GGA-PBEsol predicts that delta-TiH2 (Fm-3m) has a DOS within ~0.4 eV of E_F of 0.445 states/eV per atom and a highest Gamma-point phonon wavenumber of the calculated cell of 1355 cm^-1.

r²SCAN gives As1 Rh5 Ti1 (#123) an atomic volume of 14.6 Å3/atom.

WC gives the neutral Zn vacancy in Cd1 O4 Sn1 Zn1 (#51) (28-atom supercell) a calculated maximum gap around the Fermi energy of 0.657 eV and a calculated energy separation between the highest filled and lowest empty states of 0.000 eV.

rVV10 gives Au1 Ga1 Sb2 Te5 (#164) (P-3m1 ordering, 0% unlike pairs) an atomic volume of 30.3 Å3/atom.

r²SCAN+U gives As2 Cr1 O7 (#14) an atomic volume of 15.4 Å3/atom.

r²SCAN gives InVF3 (R-3) a maximum atomic magnetic moment μ_max of 2.21 Bohr magnetons, a spontaneous magnetization of 0.00 T and an energy gain of the FM state over the most stable alternative spin configuration of -84 meV per magnetic atom.

PET-OMat-S (machine-learned potential) predicts that ThBi3 (Pm-3m) has a Voigt–Reuss–Hill shear modulus of 15.03 GPa, an E_VRH of 41.57 GPa, a second-order elastic constant C11 of 69.05 GPa, a second-order elastic constant C12 of 53.96 GPa, a second-order elastic constant C44 of 23.79 GPa and a highest Gamma-point phonon wavenumber of the calculated cell of 92.00 cm^-1.

r²SCAN+U gives Cr1 Ge1 O4 (#65) a total magnetic moment per atom of 0.33 μB per atom.